We ran DFT-r2SCAN on Ni2Zn3Si in Fd-3m and found that its total spin moment is 0.00 μB per formula unit.
We ran r2SCAN+rVV10 on Mg2CdS3 in C2/m and found that its magnetic moment is 0.00 μB per formula unit.
When Fe2PtPdNi2 in P4/mmm is calculated with PBEsol+SOC (remark: another spin order may be lower), the net moment is 7.43 μB/formula unit.
We ran HSE06+D3 on NaSbTeSe in Cm and found that its magnetic moment is 0.00 μB per formula unit.
We ran DFT-r2SCAN on MnAu2 in Pnma and found that its magnetic moment per formula unit is 0.00 μB.
We ran DFT-PBEsol on NaCaVO4 in Cmcm and found that its total spin moment is 0.00 μB per formula unit.
When MgMn2MoO6 in P-1 is calculated with r2SCAN+U, the total spin moment per formula unit is 0.00 μB.
When Sc2Mg7Sn in P4/mmm is calculated with DFT-r2SCAN (remark: the magnetic order is undecided), the magnetic moment is 0.00 μB/formula unit.
We ran DFT-PBEsol on KV4O10 in Cmcm and found that its net magnetic moment is 0.00 μB/formula unit.
When Ba(BH4)2 in Fm-3m is calculated with DFT-r2SCAN, the total spin moment is 0.00 μB per formula unit.
When Ir8Rh2Co in C2/m is calculated with r2SCAN+rVV10 (remark: other calculations of this phase find no net moment), the total moment μ_tot is 2.12 μB per formula unit.
We ran DFT-r2SCAN on AgZnGaTe3 in Cm and found that its magnetic moment is 0.00 μB/formula unit.